Calculated properties

With hybrid DFT (HSE06), we obtain for Fe5(TeO3)6Cl2 (P1) a calculated energy gap of 1.17 eV.